Formula  Symmetry  Functional  Unit cell volume [Å³]  Number of formula units Z  Volume per atom [Å³]
MgCdIn<sub>4</sub>Te<sub>8</sub>  F-43m  DFT (LDA)  1795  4  32.05